Compound	Symmetry	System	Functional	Mean distance to the closest neighbouring atom [angstrom]	Mean Se-site bond distance (CN = 3) [angstrom]
HfZrTaSe6	Cm	on the lattice of HfZrTaS6	r2SCAN+D3(BJ)	2.592	2.610